First-principles data

Within r2SCAN meta-GGA, Y6Hf5N9 (R-3m) is found to have a unit cell volume (hexagonal axes) of 870.0 Å³, a number of formula units Z of 3 and a volume per atom of 14.50 Å³.
Within r2SCAN meta-GGA, RbSc3In3(NO2)F20 (No. 6) is found to have a unit cell volume (Z = 1) of 409.8 Å³.
Within DFT (PBE), FeP (F-43m) is found to have a unit cell volume of 123.7 Å³, a number of atoms in the cell of 8 and a volume per atom of 15.46 Å³.
Within r²SCAN+U, Sr2CoO4 (No. 65) is found to have a unit cell volume of 365.7 Å³ and a number of atoms in the cell of 28.
Within DFT (PBE), Th3Ge2 (P4/mbm) is found to have a unit cell volume (Z = 2) of 266.0 Å³ and a volume per atom of 26.60 Å³.
Ba2SnGeO6 (No. 123) was studied in DFT (PBEsol), where its unit cell volume equals 130.6 Å³ and its number of formula units Z equals 1.
Within MACE-MPA-0 (machine-learned potential), Pb3ZrSn2O9 (No. 123) is found to have a unit cell volume of 214.4 Å³ and a number of atoms in the cell of 15.
CrCu3Te4 (P-43m) was studied in MACE-MPA-0 (machine-learned potential), where its unit cell volume (8 atoms) equals 215.1 Å³.
Within r2SCAN meta-GGA, Sr4Ca3Au2 (C2/m) is found to have a unit cell volume (18 atoms) of 718.3 Å³.
Within DFT (PBE), NbZr2N3 (No. 164) is found to have a unit cell volume of 69.87 Å³ and a number of formula units Z of 1.
Within HSE06 hybrid DFT, LaTaN2O (No. 26) is found to have a unit cell volume (Z = 2) of 132.4 Å³.
Within PET-MAD-S 1.6 (machine-learned potential), AlGa3Sb3Bi (No. 25) is found to have a unit cell volume (Z = 1) of 238.4 Å³ and a volume per atom of 29.80 Å³.
Within r²SCAN+rVV10, NiGeO2 (No. 129) is found to have a unit cell volume (8 atoms) of 98.13 Å³.
Pd2Ni2GeTa (No. 99) was studied in BEEF-vdW, where its unit cell volume equals 89.73 Å³ and its number of atoms in the cell equals 6.
Within r2SCAN meta-GGA, Mg(OH)F (No. 62) is found to have a unit cell volume of 143.7 Å³, a number of atoms in the cell of 16 and a volume per atom of 8.980 Å³.
Within r²SCAN+rVV10, CrSi2N4 (P63/mmc) is found to have a unit cell volume of 135.4 Å³ and a number of atoms in the cell of 14.
Within DFT (PBEsol), carobbiite (KF) is found to have a unit cell volume (8 atoms) of 148.8 Å³ and a volume per atom of 18.60 Å³.
PdAu3Zn8 (P1) was studied in r2SCAN meta-GGA, where its unit cell volume (12 atoms) equals 192.1 Å³.
Within DFT (PBE), InGa3AlAs5 (No. 160) is found to have a unit cell volume (hexagonal axes) of 745.7 Å³ and a number of formula units Z of 3.
Within DFT (PBEsol), WO3 (Pm-3m) is found to have a unit cell volume (Z = 1) of 54.65 Å³ and a volume per atom of 13.66 Å³.
BaMn2Ge2O7 (No. 63) was studied in PBE+U, where its unit cell volume equals 795.8 Å³, its number of formula units Z equals 4 and its volume per atom equals 16.58 Å³.
NiSi2 (No. 225) was studied in DFT-LDA, where its unit cell volume (12 atoms) equals 153.0 Å³ and its volume per atom equals 12.75 Å³.
Sc3Pt7Si4 (No. 12) was studied in r2SCAN meta-GGA, where its unit cell volume equals 444.6 Å³ and its number of formula units Z equals 2.
CsCaLaTe3 (No. 63) was studied in r2SCAN meta-GGA, where its unit cell volume equals 1066 Å³ and its number of formula units Z equals 4.
MgNiPdZn (No. 216) was studied in r2SCAN meta-GGA, where its unit cell volume equals 218.1 Å³ and its number of formula units Z equals 4.
Within r2SCAN meta-GGA, Ba2PtO3 (No. 71) is found to have a unit cell volume of 211.7 Å³ and a number of formula units Z of 2.
Ba2CuO2(BO3) (C2/m) was studied in r2SCAN meta-GGA, where its unit cell volume equals 1158 Å³, its number of atoms in the cell equals 72 and its volume per atom equals 16.09 Å³.
Within r2SCAN meta-GGA, Ti3VMo (No. 11) is found to have a unit cell volume (Z = 2) of 161.9 Å³.
RbBr5 (No. 100) was studied in r²SCAN+rVV10, where its unit cell volume equals 394.8 Å³ and its number of formula units Z equals 2.
Within r²SCAN+rVV10, NaAlTe2 (I4/mcm) is found to have a unit cell volume of 459.4 Å³, a number of atoms in the cell of 16 and a volume per atom of 28.71 Å³.
Within r2SCAN meta-GGA, NaLi2Au3C6 (R32) is found to have a unit cell volume (hexagonal axes) of 635.3 Å³ and a number of formula units Z of 3.
Within HSE06 hybrid DFT, HfZr2Pd (No. 123) is found to have a unit cell volume (4 atoms) of 82.25 Å³.